Compound  Space group  Case  Functional  Result
Pt₂IrMg₄  R3̄m  -  r²SCAN  shear modulus G 42.9 GPa; Young's modulus 114 GPa; lateral contraction ratio ν 0.32; density 9.41 g/cm³; hydrostatic bulk modulus 107 GPa; A_U 0.33
boron thiophosphate  I222  absolute temperature 600 K  r²SCAN+rVV10  median heat-carrier MFP 11 nm; median v_g of heat-carrying phonons 6.8 km s⁻¹; τ_median of heat-conducting phonons 1.7 ps